DFT results

calcium gallium arsenide CaGa2As2 (R-3m), T/K = 600 by DFT (r2SCAN) -> cutoff frequency for 50% of the phonon heat transport in 100 nm grains 74 cm-1, cutoff frequency for 90% of the phonon heat transport in 100 nm grains 156 cm-1
thermessaite (K2Al(SO4)F3), T/K = 300 by DFT (r2SCAN) -> cutoff frequency for 90% of the phonon heat transport in 100 nm grains 481 cm-1
yttrium molybdate (Pba2), T/K = 300 by DFT (r2SCAN) -> cutoff frequency for 50% of the phonon heat transport in 100 nm grains 37 cm-1
Rb2CaEuSb2 (P-4m2), at 300 K by r2SCAN+rVV10 -> cutoff frequency for 50% of the phonon heat transport in 100 nm grains 30 cm-1, cutoff frequency for 90% of the phonon heat transport in 100 nm grains 94 cm-1
yttrium silver indium oxide YAg2InO4 (P-3m1), T/K = 600 by DFT (r2SCAN) -> cutoff frequency for 50% of the phonon heat transport in 100 nm grains 100 cm-1, cutoff frequency for 90% of the phonon heat transport in 100 nm grains 244 cm-1
RhAsP (P21/c), T/K = 600 by DFT (r2SCAN) -> cutoff frequency for 50% of the phonon heat transport in 100 nm grains 109 cm-1, cutoff frequency for 90% of the phonon heat transport in 100 nm grains 179 cm-1
iridarsenite (iridium diarsenide) (P21/c), T/K = 300 by DFT (r2SCAN) -> cutoff frequency for 50% of the phonon heat transport in 100 nm grains 98 cm-1, cutoff frequency for 90% of the phonon heat transport in 100 nm grains 173 cm-1